Computed values

Calculations on RbPbMnBr5 (space group C2/c, No. 15) with r2SCAN+U+rVV10 yield an electrons per atom (filled shells, Rb 4p) of 6.0, a band centre from the valence band top (filled shells, Rb 4p) of -9.68 eV, an electrons per atom (filled shells, Pb 6s) of 2.0, a band centre from the valence band top (filled shells, Pb 6s) of -6.45 eV, an electrons per atom (filled shells, Pb 6p) of 1.4 and an electrons per atom (filled shells, Mn 3d) of 5.2.
With r2SCAN+U, we obtain for Sr2RhPuO6 (space group P21/c, No. 14) an electrons per atom (filled shells, Rh 4d) of 7.2, a band centre from the valence band top (filled shells, Rh 4d) of -2.49 eV, an electrons per atom (filled shells, Pu 6d) of 1.6, a band centre from the valence band top (filled shells, Pu 6d) of -4.32 eV, an electrons per atom (filled shells, Pu 5f) of 4.8 and a band centre from the valence band top (filled shells, Pu 5f) of -2.33 eV.
With r2SCAN+rVV10, we obtain for C13H16N2O9 (space group P21, No. 4) an electrons per atom (filled shells, N 2p) of 3.5 and a band centre from the valence band top (filled shells, N 2p) of -5.82 eV.
With r2SCAN+rVV10, we obtain for C17H8F3N5 (space group P-1, No. 2) an electrons per atom (filled shells, F 2p) of 5.1 and a band centre from the valence band top (filled shells, F 2p) of -6.65 eV.